At the r²SCAN+rVV10 level, Ag8SnTe6 (space group Pmn21) shows an EFG V_zz (Sn) of 2.98 ×10²¹ V/m² and a Sn quadrupolar asymmetry parameter η_Q of 0.15.
According to r²SCAN, Ca₂MgPt₂Al₃ (space group Cm) has a mean Bader basin volume V_Bader of Ca of 14.4 Å^3, a mean Bader basin volume V_Bader of Mg of 8.8 Å^3, a mean Bader basin volume V_Bader of Pt of 40.3 Å^3 and a mean Bader basin volume V_Bader of Al of 15.4 Å^3.